DFT results

According to DFT (r2SCAN), GdAgSi [P-62m] has a ⟨q_Bader⟩(Gd) of 1.52 e, a ⟨q_Bader⟩(Ag) of -0.46 e and a ⟨q_Bader⟩(Si) of -1.06 e.

According to DFT (r2SCAN), the (170) surface of TaWB [Cmcm] has an electron work function of 4.8 eV.

According to DFT (r2SCAN), Hf2Ni4GaAl [P-3m1] has an elastic tensor component C11 of 288 GPa, an elastic tensor component C12 of 124 GPa, an elastic tensor component C13 of 112 GPa, an elastic tensor component C33 of 274 GPa, an elastic tensor component C44 of 68.0 GPa and an elastic tensor component C14 of 4.8 GPa.

According to r2SCAN+rVV10, CsGa3S5 [P21/c] has a root-mean-square displacement of Cs along one axis at 298 K of 0.159 Å, a root-mean-square displacement of Ga along one axis at 298 K of 0.110 Å and a root-mean-square displacement of S along one axis at 298 K of 0.121 Å.

According to r2SCAN+rVV10, CrPSe3S [C2/m] has a largest on-site spin moment (sphere-integrated) of 2.79 μ_B.

According to DFT (r2SCAN), LaPt4Sn2 [I4/mcm] has an intraband plasma frequency of 3.85 eV, an rms Fermi velocity ⟨v_F²⟩^(1/2) of 6.17 ×10⁵ m/s, a ρλ of 21.3 ×10⁻¹⁶ Ω m², a plasma frequency along the direction where it is lowest of 3.56 eV, a maximum plasma frequency of 4.36 eV and a resistivity × MFP along the best axis of 15.9 ×10⁻¹⁶ Ω m².

According to DFT (r2SCAN), Y2ScSbO7 [Imma] (at 300 K) has a frequency below which phonons contribute 50% of κL of 58 1/cm and a frequency below which phonons contribute 90% of κL of 353 1/cm.

According to r2SCAN+rVV10, LiAuI6 [P-1] has a density of states effective mass of holes of 3.4 m0, an effective density of states for holes at T = 300 K of 1.6e+20 cm^-3 and an energy offset between the first and second valence bands of 0.02 eV.